Simulation summary

## AgCd₂GaSe₄ in I4̄2m, #121
r²SCAN+rVV10 and r²SCAN results
band center of the strongest IR absorption: 185 cm-1
integrated molar absorption coefficient of the strongest IR band: 394 km/mol
total integrated IR intensity: 1288 km/mol
maximum polar-mode LO frequency ω_LO: 258 cm-1

## Zr(C₂O₄)(OH)₂ in C2/c, #15
r2SCAN meta-GGA results
band center of the strongest IR absorption: 1662 cm-1
integrated molar absorption coefficient of the strongest IR band: 3023 km/mol
total integrated IR intensity: 10081 km/mol
maximum polar-mode LO frequency ω_LO: 3598 cm-1

## PtGaTaO₆ in P4₂nm, #102
r2SCAN meta-GGA results
band center of the strongest IR absorption: 559 cm-1
integrated molar absorption coefficient of the strongest IR band: 2836 km/mol
total integrated IR intensity: 9628 km/mol
maximum polar-mode LO frequency ω_LO: 828 cm-1

## Ca₅Al₂Sb₆ in Pbam, #55
r²SCAN+rVV10 and r²SCAN results
band center of the strongest IR absorption: 174 cm-1
integrated molar absorption coefficient of the strongest IR band: 859 km/mol
total integrated IR intensity: 3874 km/mol
maximum polar-mode LO frequency ω_LO: 310 cm-1

## LiGaBr₃ in P2₁/m, #11
r²SCAN+rVV10 and r²SCAN results
band center of the strongest IR absorption: 201 cm-1
integrated molar absorption coefficient of the strongest IR band: 175 km/mol
total integrated IR intensity: 1026 km/mol
maximum polar-mode LO frequency ω_LO: 317 cm-1

## ThSnI₆ in P3̄1c, #163
r²SCAN+rVV10 and r²SCAN results
band center of the strongest IR absorption: 78 cm-1
integrated molar absorption coefficient of the strongest IR band: 732 km/mol
total integrated IR intensity: 1658 km/mol
maximum polar-mode LO frequency ω_LO: 161 cm-1

## MgSb₂Se₄ in C2/m, #12
r²SCAN+rVV10 and r²SCAN results
band center of the strongest IR absorption: 132 cm-1
integrated molar absorption coefficient of the strongest IR band: 656 km/mol
total integrated IR intensity: 2697 km/mol
maximum polar-mode LO frequency ω_LO: 279 cm-1

## BaSrMgAsP in Cmc2₁, #36
r²SCAN+rVV10 and r²SCAN results
band center of the strongest IR absorption: 305 cm-1
integrated molar absorption coefficient of the strongest IR band: 433 km/mol
total integrated IR intensity: 2004 km/mol
maximum polar-mode LO frequency ω_LO: 342 cm-1

## Mn₂(HPO₃)F₂ in Pnma, #62
r²SCAN+U and HSE06 results
band center of the strongest IR absorption: 1055 cm-1
integrated molar absorption coefficient of the strongest IR band: 860 km/mol
total integrated IR intensity: 3818 km/mol
maximum polar-mode LO frequency ω_LO: 2547 cm-1

## Ba2Zn7F18 in P-1
r2SCAN meta-GGA results
band center of the strongest IR absorption: 294 cm-1
integrated molar absorption coefficient of the strongest IR band: 644 km/mol
total integrated IR intensity: 5876 km/mol
maximum polar-mode LO frequency ω_LO: 525 cm-1

## LaSi₃N₅ in P2₁2₁2₁, #19
r2SCAN meta-GGA results
band center of the strongest IR absorption: 841 cm-1
integrated molar absorption coefficient of the strongest IR band: 1499 km/mol
total integrated IR intensity: 12034 km/mol
maximum polar-mode LO frequency ω_LO: 1218 cm-1

## BaCuTeO6 in P312
r²SCAN and HSE06 results
band center of the strongest IR absorption: 477 cm-1
integrated molar absorption coefficient of the strongest IR band: 2423 km/mol
total integrated IR intensity: 4517 km/mol
maximum polar-mode LO frequency ω_LO: 686 cm-1

## SrSiP₂ in I4̄2d, #122
r2SCAN meta-GGA results
band center of the strongest IR absorption: 489 cm-1
integrated molar absorption coefficient of the strongest IR band: 976 km/mol
total integrated IR intensity: 2069 km/mol
maximum polar-mode LO frequency ω_LO: 525 cm-1

## langasite-type Ca₃Ga₃TaSi₂O₁₄
r2SCAN meta-GGA results
band center of the strongest IR absorption: 600 cm-1
integrated molar absorption coefficient of the strongest IR band: 2883 km/mol
total integrated IR intensity: 16683 km/mol
maximum polar-mode LO frequency ω_LO: 1038 cm-1

## MgCdTeSe in R3m, #160
r²SCAN+rVV10 and r²SCAN results
band center of the strongest IR absorption: 248 cm-1
integrated molar absorption coefficient of the strongest IR band: 401 km/mol
total integrated IR intensity: 846 km/mol
maximum polar-mode LO frequency ω_LO: 279 cm-1

## CsAs₄F₁₃ in I4̄, #82
r2SCAN meta-GGA results
band center of the strongest IR absorption: 546 cm-1
integrated molar absorption coefficient of the strongest IR band: 1153 km/mol
total integrated IR intensity: 4224 km/mol
maximum polar-mode LO frequency ω_LO: 688 cm-1

## C₂H₅N₃NaO₄PS in P1̄, #2
r²SCAN+rVV10 and r²SCAN results
band center of the strongest IR absorption: 3016 cm-1
integrated molar absorption coefficient of the strongest IR band: 3042 km/mol
total integrated IR intensity: 17733 km/mol
maximum polar-mode LO frequency ω_LO: 3594 cm-1

## Bi₂ZnO₄ in C2/m, #12
r2SCAN meta-GGA results
band center of the strongest IR absorption: 133 cm-1
integrated molar absorption coefficient of the strongest IR band: 1615 km/mol
total integrated IR intensity: 5745 km/mol
maximum polar-mode LO frequency ω_LO: 588 cm-1

## BeZnSn₂As₄ in I4̄2m, #121
r2SCAN meta-GGA results
band center of the strongest IR absorption: 482 cm-1
integrated molar absorption coefficient of the strongest IR band: 458 km/mol
total integrated IR intensity: 1451 km/mol
maximum polar-mode LO frequency ω_LO: 487 cm-1